## Ag2CrO4 (space group Pnma)
HSE06 results
cell volume V (Z = 4): 405.4 Å³

## ScBi2SeS3Cl (space group Cm)
PBEsol results
unit cell volume: 367.8 Å³
number of atoms in the cell: 16

## LuNiC2 (space group Amm2)
OFR2 results
volume of the conventional unit cell: 90.72 Å³
number of atoms in the cell: 8
volume per atom: 11.34 Å³

## niobium(IV) oxide (space group P63/mmc, No. 194)
r2SCAN results
cell volume V (Z = 2): 76.32 Å³

## C1 Hf4 (space group Pm-3m, No. 221)
r2SCAN results
remark: doubtful
unit cell volume (Z = 1): 94.01 Å³

## Ge3 S8 Si1 (space group P1, No. 1)
rVV10 results
unit cell volume: 290.6 Å³
number of formula units Z: 1

## Ge53 Mn1 (space group F-43m, No. 216)
r2SCAN results
unit cell volume: 4944 Å³
number of formula units Z: 4

## Ga5 Ge2 (space group Cm, No. 8)
r2SCAN results
unit cell volume (Z = 4): 646.0 Å³

## Y2Ge (space group Pmma)
r2SCAN results
unit cell volume (48 atoms): 1261 Å³
volume per atom: 26.27 Å³

## MgAgAl (space group Imma)
r2SCAN results
unit-cell volume: 216.6 Å³
number of atoms in the cell: 12
volume per atom: 18.05 Å³

## TiCoGe (space group Pnma)
r2SCAN results
volume of the unit cell (12 atoms): 163.0 Å³

## Co4 Ni1 Ru3 (space group Amm2, No. 38)
PBEsol results
cell volume: 184.5 Å³
number of formula units Z: 2

## Ag2 Ba1 Bi2 (space group P4/nmm, No. 129)
SevenNet-0 (machine-learned potential) results
unit cell volume: 302.3 Å³
number of atoms in the cell: 10

## Al1 Cr1 F1 O4 (space group R3m, No. 160)
r2SCAN+rVV10 results
conventional cell volume (hexagonal axes, Z = 3): 295.1 Å³
volume per atom: 14.05 Å³

## Cs1 F4 Fe1 (space group I-42m, No. 121)
r2SCAN results
volume of the unit cell: 285.6 Å³
number of atoms in the cell: 12
volume per atom: 23.80 Å³

## Y4RhSb (space group P21/m)
r2SCAN results
volume of the unit cell: 328.0 Å³
number of formula units Z: 2
volume per atom: 27.33 Å³

## Cl1 N1 Pb1 Zn1 (space group P3m1, No. 156)
LDA results
conventional cell volume (4 atoms): 84.92 Å³

## ω-titanium
AM05 results
cell volume (3 atoms): 49.27 Å³

## B2 Ru2 Th1 (space group Fddd, No. 70)
PBEsol results
unit-cell volume (40 atoms): 581.9 Å³
volume per atom: 14.55 Å³

## Cr1 F4 Na1 (space group Fdd2, No. 43)
r2SCAN+U results
conventional cell volume (Z = 8): 581.3 Å³

## Mo1 Tc1 W2 (space group Fm-3m, No. 225)
r2SCAN results
volume of the unit cell: 246.7 Å³
number of atoms in the cell: 16

## Al2 Ru1 Ti1 (space group P4/mmm, No. 123)
PBEsol results
conventional cell volume: 58.58 Å³
number of formula units Z: 1
volume per atom: 14.64 Å³

## L12 Pt3Zn
PBEsol results
unit-cell volume (Z = 1): 58.25 Å³

## La2Ni2AsP (space group P-6m2)
LAK results
unit-cell volume: 123.6 Å³
number of atoms in the cell: 6